{"compound": "hexagonal lanthana", "space_group": "P-3m1", "system": "Hf_{La}–Ge_{La} complex", "method": "r2SCAN", "remark": "the host may rearrange around Ge_La–Hf_La(0)", "(2+/0) CTL above the VBM [eV]": 2.54}
{"compound": "β-Ca2SiO4", "space_group": "P21/c", "system": "interstitial Ca", "method": "HSE06", "remark": "further charges may be stable", "(2+/0) CTL above the VBM [eV]": 5.33, "(2+/0) CTL below the CBM [eV]": 1.31}
{"compound": "Cd3BeS4", "space_group": "P-43m", "system": "S vacancy", "method": "DD-RSH-CAM", "(2+/0) CTL above the VBM [eV]": 1.61, "(2+/0) CTL below the CBM [eV]": 1.68}
{"compound": "Ag₂MgSiS₄", "space_group": "I-4", "system": "point defect Mg_{Si}", "method": "HSE06", "(1+/0) CTL above the VBM [eV]": 0.11, "(1+/0) CTL below the CBM [eV]": 2.82, "(0/1-) CTL above the VBM [eV]": 0.61, "(0/1-) CTL below the CBM [eV]": 2.32, "(1-/2-) CTL above the VBM [eV]": 1.06, "(1-/2-) CTL below the CBM [eV]": 1.87}
{"compound": "SbO2F", "space_group": "Cc", "system": "interstitial H", "method": "HSE06", "remark": "further charges may be stable", "(1+/0) CTL above the VBM [eV]": 3.18, "(1+/0) CTL below the CBM [eV]": 0.05}
{"compound": "wolframite-type InVO4", "space_group": "P2/c", "system": "Mo on V's site", "method": "r2SCAN with HSE06 band edges", "remark": "further charges may be stable", "(1+/0) CTL above the VBM [eV]": 2.71}
{"compound": "amorphous HfSiO4", "system": "Gd on Hf's site, mean over sites", "method": "HSE06", "remark": "this method failed its lab check; a learned potential made the glass", "(0/1-) CTL above the VBM [eV]": 1.17, "(0/1-) CTL below the CBM [eV]": 4.77}
{"compound": "Na₈GeAs₄", "space_group": "Fd-3m", "system": "point defect Mg_{Na}, multiplicity 16, Wyckoff letter c, fractional position 0, 0, 0", "method": "HSE06", "(1+/0) CTL above the VBM [eV]": 0.68, "(1+/0) CTL below the CBM [eV]": 0.02}
{"compound": "indium phosphide (InP)", "system": "point defect V_{In}", "method": "r2SCAN", "remark": "v_In(0) can rearrange into a lower defect; the host may rearrange around v_In(0); v_In can rearrange into a lower defect", "(0/1-) CTL above the VBM [eV]": 0.32}
{"compound": "In₃GaN₄", "space_group": "Cm", "system": "point defect N_{In}, crystallographic site 2a located at 0, 0, 0", "method": "HSE06", "remark": "further charges may be stable", "(2+/1+) CTL above the VBM [eV]": 1.00, "(2+/1+) CTL below the CBM [eV]": 0.02}
{"compound": "c-boron nitride", "system": "V_{B}–C_{B} complex", "method": "HSE06", "(1+/0) CTL above the VBM [eV]": 1.13, "(1+/0) CTL below the CBM [eV]": 4.66, "(0/1-) CTL above the VBM [eV]": 2.29, "(0/1-) CTL below the CBM [eV]": 3.50, "(1-/2-) CTL above the VBM [eV]": 3.00, "(1-/2-) CTL below the CBM [eV]": 2.79}
{"compound": "barium zirconium borate (BaZr(BO₃)₂)", "space_group": "R-3", "system": "point defect Oᵢ", "method": "r2SCAN with HSE06 band edges", "remark": "further charges may be stable", "(0/2-) CTL above the VBM [eV]": 2.08, "(0/2-) CTL below the CBM [eV]": 3.98}
{"compound": "chalcopyrite CuGaS2", "space_group": "I-42d", "system": "Co on Cu's site", "method": "HSE06", "(1+/0) CTL above the VBM [eV]": 1.12, "(1+/0) CTL below the CBM [eV]": 1.02}
{"compound": "Bi₂(SeO₃)₂(SeO₄)", "space_group": "C2/c", "system": "point defect V_{Se}, 8f (0.13, 0.43, 0.47)", "method": "DD-RSH-CAM", "(2+/1+) CTL above the VBM [eV]": 0.31, "(2+/1+) CTL below the CBM [eV]": 5.97}
{"compound": "Cd(CH₄N₂S)₂(SCN)₂·2H₂O", "space_group": "P-1", "system": "point defect V_{N}", "method": "DD-RSH-CAM", "(1+/0) CTL above the VBM [eV]": 3.46, "(1+/0) CTL below the CBM [eV]": 3.01, "(0/1-) CTL above the VBM [eV]": 3.76, "(0/1-) CTL below the CBM [eV]": 2.71, "(1-/2-) CTL above the VBM [eV]": 4.38, "(1-/2-) CTL below the CBM [eV]": 2.08}
{"compound": "AgZn2GaO4", "space_group": "I-42m", "system": "Mg on Ga's site", "method": "r2SCAN with HSE06 band edges", "remark": "further charges may be stable", "(0/1-) CTL above the VBM [eV]": 0.92, "(0/1-) CTL below the CBM [eV]": 0.73}
{"compound": "CsTeSe₃", "space_group": "P2₁/c", "system": "point defect As_{Se}, 4e (0.45, 0.2, 0.58)", "method": "r2SCAN+rVV10 with HSE06 band edges", "remark": "further charges may be stable", "(0/1-) CTL above the VBM [eV]": 0.28, "(0/1-) CTL below the CBM [eV]": 1.02}
{"compound": "zinc-blende SiGe", "system": "Sb_{Si}–P_{Si} complex, ordered alloy phase", "method": "HSE06", "(2+/1+) CTL above the VBM [eV]": 0.95, "(2+/1+) CTL below the CBM [eV]": 0.15}
{"compound": "monoclinic HfO2", "space_group": "P21/c", "system": "Mg on Hf's site next to Si on Hf's site", "method": "PBE0", "remark": "some electrons of Mg_Hf–Si_Hf(-3) may be the host's own", "(2-/3-) CTL above the VBM [eV]": 5.41}
{"compound": "ZnSnAsP", "space_group": "I2₁2₁2₁", "system": "point defect Sb_{Sn}", "method": "HSE06", "(1+/0) CTL above the VBM [eV]": 1.14, "(1+/0) CTL below the CBM [eV]": 0.00}
{"compound": "wurtzite zinc sulphide", "system": "point defect F_{S}", "method": "r2SCAN with HSE06 band edges", "remark": "further charges may be stable", "(1+/1-) CTL above the VBM [eV]": 2.55, "(1+/1-) CTL below the CBM [eV]": 0.89}
{"compound": "Sr2(CN2)Cl2", "space_group": "C2/m", "system": "Co on Sr's site", "method": "r2SCAN with HSE06 band edges", "remark": "further charges may be stable", "(1+/0) CTL above the VBM [eV]": 0.74, "(1+/0) CTL below the CBM [eV]": 4.72, "(0/1-) CTL above the VBM [eV]": 3.23, "(0/1-) CTL below the CBM [eV]": 2.23, "(1-/2-) CTL above the VBM [eV]": 5.07, "(1-/2-) CTL below the CBM [eV]": 0.39}
{"compound": "ScNbO4", "space_group": "Pnc2", "system": "F on O's site, site 4c at 0.19 0.21 0.29", "method": "HSE06", "remark": "further charges may be stable", "(1+/0) CTL above the VBM [eV]": 4.09, "(1+/0) CTL below the CBM [eV]": 0.83}
{"compound": "Ag₂ZnSiTe₄", "space_group": "I-4", "system": "point defect Co_{Zn}", "method": "r2SCAN+rVV10 with HSE06 band edges", "(0/1-) CTL above the VBM [eV]": 1.05, "(0/1-) CTL below the CBM [eV]": 0.50}
{"compound": "Mg5(BO3)3F", "space_group": "Pnma", "system": "N on O's site, site 8d at 0.05 0.55 0.74", "method": "HSE06", "(0/1-) CTL above the VBM [eV]": 2.87, "(0/1-) CTL below the CBM [eV]": 4.40}
{"compound": "Al₂₅Hf₁₂.₅O₆₂.₅ glass", "system": "point defect Ce_{Hf}, avg. over sites", "method": "HSE06", "remark": "this method failed its lab check; a learned potential made the glass", "(1+/0) CTL above the VBM [eV]": 0.64, "(1+/0) CTL below the CBM [eV]": 5.09, "(0/1-) CTL above the VBM [eV]": 3.15, "(0/1-) CTL below the CBM [eV]": 2.58}
{"compound": "Mg₂SnSiP₄", "space_group": "I-4", "system": "point defect O_{P}", "method": "r2SCAN with HSE06 band edges", "(1+/0) CTL above the VBM [eV]": 0.94, "(1+/0) CTL below the CBM [eV]": 1.40, "(0/1-) CTL above the VBM [eV]": 1.28, "(0/1-) CTL below the CBM [eV]": 1.06}
{"compound": "MgZrIrIn", "space_group": "F-43m", "system": "point defect B_{In}", "method": "HSE06", "(0/1-) CTL above the VBM [eV]": 0.95, "(0/1-) CTL below the CBM [eV]": 0.16}
{"compound": "BaAgSF", "space_group": "P4/nmm", "system": "interstitial H", "method": "r2SCAN with HSE06 band edges", "remark": "further charges may be stable", "(1+/1-) CTL above the VBM [eV]": 1.69, "(1+/1-) CTL below the CBM [eV]": 0.83}
{"compound": "LaCO", "space_group": "C2/m", "system": "point defect Hᵢ", "method": "HSE06", "(1+/1-) CTL above the VBM [eV]": 3.02, "(1+/1-) CTL below the CBM [eV]": 1.40}
{"compound": "Ba₄Nb₂O₉", "space_group": "P6₃/m", "system": "point defect K_{Ba}, 4f site at (1/3, 2/3, 0.14)", "method": "DD-RSH-CAM", "(1+/1-) CTL above the VBM [eV]": 2.15, "(1+/1-) CTL below the CBM [eV]": 4.59}
{"compound": "quartz-type germania", "system": "point defect S_{O}", "method": "PBE0", "(1+/0) CTL above the VBM [eV]": 1.94}